Computed values

Formula & Space group & Theory & Result \\
\hline
carbon defect in GaN & - & VASP (HSE06 on PBE+U geometries) & energy of the defect level above the VB edge 0.9577 eV; capture barrier for holes 0.203 eV; log10(c$_{p}$) -6.83 cm³/s; DLTS T$_{max}$ 433 K \\
YCuS2 & P3m1 & r2SCAN, averaged at 300 K & avg. m$_{h}$* 0.76 m_0 \\